Computed values

DFT-r2SCAN gives Ta2MoRe (space group No. 225) a compression modulus of 272 GPa.
PET-OMAD-S (machine-learned potential) predicts that NaAlSi (space group No. 129) has a compression modulus of 38 GPa.
DFT-PBEsol gives Ga3AlAs4 (space group No. 160) a compression modulus of 70 GPa.
DFT (LDA) gives Cd2BeSe3 (space group I-4m2) a compression modulus of 65 GPa.